First-principles data

Calculations on AuAgF$_6$ (R$\bar{3}$) with r2SCAN yield a density of 5.15 g/cm³, an energy above competing phases of -1 meV/atom and a cohesive energy of 2.64 eV/atom.

With rev-vdW-DF2, we obtain for Bi$_2$Sb$_2$Te$_3$ (R$\bar{3}$m) a density of 7.41 g/cm³ and a states at Fermi level of 0.02 per eV per atom.

With r2SCAN, we obtain for MnRuP (P4/nmm) a density of 7.11 g/cm³, an energy above competing phases of 85 meV/atom, a cohesive energy of 4.88 eV/atom and a states at Fermi level of 0.41 per eV per atom.

With PBEsol, we obtain for Cu$_2$KS$_2$ (I4/mmm) a density of 4.14 g/cm³ and a states at Fermi level of 0.57 per eV per atom.

With r2SCAN, we obtain for Hf$_5$Ge$_3$C (P6$_3$/mcm) a density of 12.20 g/cm³, an energy above competing phases of -21 meV/atom, a cohesive energy of 6.58 eV/atom and a states at Fermi level of 0.49 per eV per atom.

Calculations on Ca4Ag3Ge (Pmn21) with r2SCAN yield a density of 4.40 g/cm³, an energy above competing phases of 47 meV/atom, a cohesive energy of 3.01 eV/atom and a states at Fermi level of 0.45 per eV per atom.

With r2SCAN, we obtain for ScCuTe$_2$ (P3m1) a density of 5.82 g/cm³, an energy above competing phases of 27 meV/atom and a cohesive energy of 4.01 eV/atom.

Calculations on Sb2AlP3 (I-4m2) with PBEsol yield a density of 4.056 g/cm³, a mean distance to the nearest neighbour of 2.505 Å, a lattice constant a of 3.816 Å, a lattice constant c of 20.44 Å and a mean distance from the Sb site to its 4 nearest neighbours of 2.671 Å.

With r2SCAN+rVV10, we obtain for ThBiKS$_4$ (Cmc2$_1$) a density of 5.22 g/cm³, an energy above competing phases of 80 meV/atom and a cohesive energy of 4.62 eV/atom.

Calculations on GaRhGe (F$\bar{4}$3m) with PBEsol yield a density of 8.12 g/cm³ and a states at Fermi level of 0.55 per eV per atom.

Calculations on AlPd$_2$Y (P6$_3$/mmc) with r2SCAN yield a density of 7.29 g/cm³, an energy above competing phases of -21 meV/atom, a cohesive energy of 4.94 eV/atom and a states at Fermi level of 0.54 per eV per atom.

With PBE, we obtain for Ti2Ge3B2O13 (C2) a density of 1.47 g/cm³, an energy above competing phases of 65 meV/atom and a cohesive energy of 5.90 eV/atom.